Computed values

| Formula | Space group | Method | Unit cell volume (Z = 4) [Å³] |
|---|---|---|---|
| RhSbO4 | I4_1md, #109 | r²SCAN | 268.2 |